formula; symmetry; method; remark; ΔH_f [eV atom⁻¹]
Ga6Cs2Ge3S14; P-3m1, No. 164; r2SCAN+rVV10; -; -0.87
SnGdLi; P6_3mc, No. 186; r²SCAN; -; -0.73
UAcCa2O6; R3, No. 146; r2SCAN+U; -; -3.53
ZnPt2Ba4; Cm, No. 8; r²SCAN; -; -0.58
NiCo3S4; P-3m1; r2SCAN+rVV10; -; -0.49
Ni4ZrMg; F-43m, No. 216; SevenNet-l3i5 (machine-learned potential); -; -0.41
Na2NdDyS4; P2/m; r²SCAN; -; -2.11
SnZr8; I4/mmm, No. 139; HSE06; doubtful: it includes the strain energy of another functional's geometry; -0.15
Pt4AgZn3; I4/mmm; r²SCAN; -; -0.46
NiAlPt; P3m1, No. 156; HSE06; -; -0.43
SnZnN2; R-3m, No. 166; PBEsol; -; 0.15
ordered CdS0.75Se0.25; Cm, No. 8; PBEsol; -; -0.60